[DFT (r2SCAN)] Mn3Al4 (Immm): shear modulus G = 65 GPa, Young's modulus (Y) = 150 GPa
[r²SCAN+U] monoclinic Y₂CoGeO₆ (No. 14): shear modulus G = 84.4 GPa, Young's modulus (Y) = 221 GPa, Poisson coefficient = 0.31, D_calc = 6.08 g/cm^3, bulk modulus B = 189 GPa, elastic anisotropy (universal index) = 0.23
[DFT (r2SCAN)] Mn2C (Pnnm): shear modulus G = 81 GPa
[DFT (r2SCAN)] orthorhombic CuCrZrS₄ (No. 74): shear modulus G = 39.7 GPa, Young's modulus (Y) = 104 GPa, Poisson coefficient = 0.31, D_calc = 4.22 g/cm^3, bulk modulus B = 89.7 GPa, elastic anisotropy (universal index) = 0.20